Computed values

r²SCANh run on KMgBiI6 in P312 finished: theoretical minimum vertical band gap = 3.740 eV
HSE run on ZnAlPTe in R3m finished: theoretical minimum vertical band gap = 2.005 eV
r²SCAN run on brookite O2Ti finished: theoretical minimum vertical band gap = 2.740 eV; vs measured: band gap 3.0 eV (brookite)
PBE0 run on CsH6RuY in F-43m, cubic finished: theoretical minimum vertical band gap = 3.757 eV